First-principles data

## monoclinic Ga31ZrO48 (Cm, No. 8)
r2SCAN results
cell volume V: 1704 Å³
number of formula units Z: 2

## cubic IrBe (Pm-3m, No. 221)
r2SCAN results
unit cell volume (2 atoms): 21.58 Å³

## orthorhombic PbB4O7 (Pmn21, No. 31)
vdW-DF2 results
conventional cell volume: 218.9 Å³
number of atoms in the cell: 24

## orthorhombic SbSeBr (Pnma, No. 62)
r2SCAN+D4 results
cell volume V (Z = 4): 352.2 Å³